RbNa2I3 (Immm, #71)
functional: r2SCAN+rVV10 shifted to the HSE06 gap
long-wavelength refractive index: 1.76
clamped-ion dielectric permittivity ε(∞): 3.10
n(589 nm): 1.80
long-wavelength refractive-index anisotropy: 0.023
Δn at 589 nm: 0.026
Abbe number: 25

FrPH2 (Pmmn, #59)
functional: r2SCAN+rVV10 shifted to the HSE06 gap
long-wavelength refractive index: 1.82
clamped-ion dielectric permittivity ε(∞): 3.31
n(589 nm): 1.91
long-wavelength refractive-index anisotropy: 0.114
Δn at 589 nm: 0.195
direct absorption onset at α = 1 μm⁻¹: 2.62 eV